Calculated properties

Q: What does r²SCAN+rVV10 give for orthorhombic iron diphosphide (001) covered by tetragonal indium (101)?
A: The smallest cross-interface atomic separation is 2.66 Å and the interfacial dipole energy is -0.928 eV.

Task: estimate the r²SCAN+rVV10 result for Ba<sub>6</sub>SbS<sub>2</sub>Cl<sub>3</sub> in C2/m.
Answer: average net Bader charge per Ba atom 1.30 e, average net Bader charge per Sb atom -1.89 e, average net Bader charge per S atom -1.55 e and average net Bader charge per Cl atom -0.94 e

Task: estimate the GGA-PBEsol result for Na<sub>2</sub>CdI<sub>4</sub> in I-42m.
Answer: elastic stiffness constant C<sub>13</sub> 3.40 GPa, elastic stiffness constant C<sub>33</sub> 3.12 GPa, elastic stiffness constant C<sub>44</sub> 1.29 GPa, ν<sub>VRH</sub> 0.397, aggregate compressional wave velocity V<sub>P</sub> 1.130 km s⁻¹ and transverse acoustic velocity v<sub>T</sub> in polycrystalline form 0.468 km s⁻¹

Task: estimate the r²SCAN result for Ca<sub>2</sub>Pt<sub>7</sub>AlAs<sub>3</sub> in I-4m2.
Answer: Al NQCC (absolute value) 1.04 MHz and highest NQR transition frequency for Al 0.313 MHz